Calculated properties

compound; space group; functional; result
C3HfTiW; Imm2; mBEEF; "cell volume V 128.4 Å³; number of atoms in the cell 12; volume per atom 10.70 Å³"
S6SrY5; C2/m; r²SCAN; cell volume (Z = 2) 525.4 Å³
Se3Te2Zn5; Imm2; SevenNet-0 (machine-learned potential); "conventional cell volume 517.9 Å³; number of formula units Z 2; volume per atom 25.89 Å³"
ordered In0.5Ga1.5Se2Te; Cm; PET-MAD-S 1.6+D3(BJ) (machine-learned potential); unit-cell volume (20 atoms) 559.4 Å³
Ti3C2Al; P63/mmc; DFT-LDA; volume of the unit cell (Z = 2) 145.0 Å³
CdMgO4Zn2; P-42m; PET-MAD-S 1.6+D3(BJ) (machine-learned potential); "unit-cell volume 101.3 Å³; number of formula units Z 1"
CCeSeY; R3m; GGA-PBE; "unit cell volume (hexagonal axes) 251.4 Å³; number of formula units Z 3"
RaCuOsO5; C2/c; r2SCAN+U; "conventional cell volume 453.8 Å³; number of atoms in the cell 32; volume per atom 14.18 Å³"
HfNbSnTi; P4mm; PET-MAD-S 1.6 (machine-learned potential); "volume of the unit cell 78.50 Å³; number of formula units Z 1"
AsB2Sb; Pmm2; r²SCAN; "cell volume V 190.0 Å³; number of formula units Z 3"
ScTiO; P4/nmm; r²SCAN; "volume of the conventional unit cell 79.53 Å³; number of formula units Z 2"
cubic CaO3Ti; -; PET-OMat-S (machine-learned potential); unit cell volume (Z = 1) 58.78 Å³
Sr2CoRhO6; C2/m; r2SCAN+U; cell volume V (Z = 2) 238.6 Å³
ordered Ge0.8Si0.2; R3m; GFN1-xTB (tight binding); "cell volume (hexagonal axes) 715.8 Å³; number of atoms in the cell 30"
Cu4Sn4Th3; Immm; r²SCAN; "conventional cell volume (Z = 2) 484.4 Å³; volume per atom 22.02 Å³"
Ga2SeTe4; C2/m; PET-OMAD-S+D3(BJ) (machine-learned potential); "cell volume 376.4 Å³; number of atoms in the cell 14; volume per atom 26.88 Å³"